Simulation summary

compound  space group  method  result
trigonal RbCd2Bi2  P-3m1, #164  DFT (r2SCAN)  density ρ 6.66 g cm⁻³; cohesive energy 1.72 eV per atom; electronic DOS g(EF) 0.49 per eV per atom
YPd  Cmcm  DFT (r2SCAN)  density ρ 7.27 g cm⁻³; energy relative to competing phases -62 meV/atom; cohesive energy 5.03 eV per atom; electronic DOS g(EF) 0.65 per eV per atom
B1 scandium arsenide  -  DFT-PBEsol  density of electronic states g(E) within roughly 0.2 eV on either side of the Fermi level 0.136 states/eV per atom; isotropically averaged Drude plasma energy 3.136 eV; orientationally averaged ρλ figure of merit 37.01 10⁻¹⁶ Ω m²
orthorhombic LiBiO2  Ibam, #72  DFT (r2SCAN)  calculated smallest direct band-gap energy Eg,dir 2.77 eV